Simulation summary

AgF$_{2}$H (R$\bar{3}$m) was studied in PET-OMat-S (machine-learned potential), where its unit cell volume (hexagonal axes) equals 178.5 Å³ and its number of atoms in the cell equals 12.
Cd2SnPbAs2Sb2 (C2) was studied in DFT-PBEsol, where its unit cell volume (Z = 2) equals 508.7 Å³.
Sc3Sb2Te (P-3m1) was studied in OFR2, where its cell volume V (6 atoms) equals 149.2 Å³ and its volume per atom equals 24.87 Å³.
Within revPBE, rock-salt TiN (Fm-3m) is found to have a volume of the conventional unit cell of 78.13 Å³ and a number of atoms in the cell of 8.